Simulation summary

* HfZr2CrC4 [C2/m]: r2SCAN meta-GGA (remark: another spin order may be lower) magnetic moment 1.93 μB/formula unit
* Ag7S4 [P21]: r2SCAN meta-GGA magnetic moment 0.00 μB/formula unit
* Hf4PtSi5 [C2/m]: r2SCAN meta-GGA magnetic moment 0.00 μB/formula unit
* TiV2O4 [Cmmm]: r2SCAN meta-GGA magnetic moment 0.00 μB/formula unit
* NaLiN2 [Pnma]: r2SCAN meta-GGA magnetic moment 0.00 μB/formula unit
* Zn2InSbO6 [R3]: r2SCAN meta-GGA magnetic moment 0.00 μB/formula unit
* Hf4C3 [C2/c]: r2SCAN meta-GGA magnetic moment 0.00 μB/formula unit
* Y2ReAl3 [R-3m]: r2SCAN meta-GGA magnetic moment 0.00 μB/formula unit
* Zr8NbV15O56 [R3]: r2SCAN meta-GGA magnetic moment 0.00 μB/formula unit
* Ti3Al2 [R-3m]: r2SCAN meta-GGA magnetic moment 1.49 μB/formula unit
* LiCaSb [Pnma]: r²SCANh magnetic moment 0.00 μB/formula unit
* Mn3Fe2Si3 [P63/mcm]: r2SCAN meta-GGA magnetic moment 12.91 μB/formula unit
* MgMnTe2 [P-4m2]: r²SCANh magnetic moment 0.00 μB/formula unit
* UPdZn4 [F-43m]: DFT (PBEsol) (remark: another spin order may be lower) magnetic moment 2.99 μB/formula unit
* Cu2CdSnTe3S [Cm]: r²SCAN+rVV10 magnetic moment 0.00 μB/formula unit
* HfZrIrCo [F-43m]: HSE12s (remark: not the ground state) magnetic moment 1.81 μB/formula unit
* PbRuO3 [Pm-3m]: DFT (PBE) (remark: another spin order may be lower) magnetic moment 1.48 μB/formula unit
* BaSr8Mo3O18 [P1]: r2SCAN meta-GGA magnetic moment 0.00 μB/formula unit
* NiCo4Ge2 [R-3m]: HISS (remark: another spin order may be lower) magnetic moment 7.37 μB/formula unit
* RbKSn2O3 [R-3m]: r²SCAN+rVV10 magnetic moment 0.00 μB/formula unit
* SrNi4Si [Pnma]: r2SCAN meta-GGA magnetic moment 0.00 μB/formula unit
* rock-salt LuS [Fm-3m]: DFT (PBE) magnetic moment 0.00 μB/formula unit
* CsPt2As2 [I4/mmm]: r²SCAN+rVV10 magnetic moment 0.00 μB/formula unit
* Sr2AgCd [Amm2]: r²SCAN+rVV10 magnetic moment 0.00 μB/formula unit